Calculated properties

[r2SCAN with spin–orbit coupling] triclinic lutetium niobium oxide Lu3NbO7 [P-1, triclinic], electrons: peak τ-scaled power factor σS²/τ at room temperature = 9.4 ×10¹⁰ W/(m K² s), peak τ-scaled power factor σS²/τ at 600 K = 18 ×10¹⁰ W/(m K² s), peak τ-scaled power factor σS²/τ at 900 K = 25 ×10¹⁰ W/(m K² s)
[r2SCAN+rVV10] triclinic RbPaI2Br8 [P-1, triclinic]: E_form = -1.15 eV/atom
[r2SCAN with spin–orbit coupling] tetragonal GaMoO4F [P4/nmm, tetragonal], holes: peak relaxation-time-normalized power factor at room temperature with S at least 100 μV K⁻¹ in absolute value = 6.9 ×10¹⁰ W/(m K² s)
[r²SCAN] rhombohedral RuSiP3O11 [R-3c, rhombohedral], Ru and Si on each other's sites, charge: 0 (remark: ends as another defect, in which an exchanged atom lies far from the site that it was given): close anti-site pair energy = 3.52 eV
[r2SCAN shifted to the HSE06 gap] trigonal potassium plutonium titanium oxide KPuTiO6 [P-31c, trigonal]: index of refraction at 589 nm for light polarized perpendicular to the c-axis = 2.37, RI at 589 nm (along c) = 1.97
[HSE] Bi10Mo3O24 [C2]: E_form = -1.45 eV/atom
[r2SCAN+rVV10] tetragonal Sr2Rh3AuBi4 intermetallic [P-4m2, tetragonal]: DOS at the Fermi level = 0.59 per eV per atom
[GGA-PBEsol] tetragonal BaAu2Zn2 intermetallic [I4/mmm, tetragonal]: lowest ω_opt(Γ) (< 0 if imaginary) = 51.44 cm-1
[r²SCAN] tetragonal yttrium gold selenide YAuSe2 [P-421m, tetragonal]: hole effective mass in the ab plane = 0.72 m0, m*_h,∥c = 0.58 m0
[r2SCAN+U] trigonal radium calcium iron oxide RaCaFe4O8 [P-31m, trigonal]: E_form = -2.17 eV/atom
[GGA-PBEsol] tetragonal IrRhCo2 intermetallic [I-4m2, tetragonal], (100)-oriented surface, 5.4 Å film: surface energy per unit area = 3.10 J/m²
[r2SCAN+rVV10] monoclinic rubidium silver gold sulfide RbAgAu2S2 [C2/m, monoclinic]: bulk modulus B_0 = 20 GPa